Task: estimate the PET-OMat-S (machine-learned potential) result for Ca₃In₃Sn₂ [Cmcm, orthorhombic].
Answer: cell volume V (Z = 4) 929.7 Å³ and volume per atom 29.05 Å³

Task: estimate the PET-OMat-S (machine-learned potential) result for titanium(II) chloride [Fm-3m, cubic].
Answer: volume of the conventional unit cell 245.4 Å³, number of atoms in the cell 12 and volume per atom 20.45 Å³